First-principles data

Formula; Symmetry; Case; Theory; Calculated band gap [eV]
AlBP2; P3m1; -; PBE0-1/3; 2.36
Fr2NiF5; P4/mmm; -; HSE06; 3.61
Zn2CrSbO6; P21/m; -; HSE06; 3.18
Co2NiIn3; I4/mmm; I4/mmm order with 67% unlike pairs; MS1; 0.00
La2Ni2AsP; P-6m2; -; HSE06; 0.00
La2Ni9In; Cmmm; -; r2SCAN; 0.00
PtAl4Ge5; R-3m; -; r2SCAN; 0.00
Pb3TeO6; R-3; -; HSE06; 3.17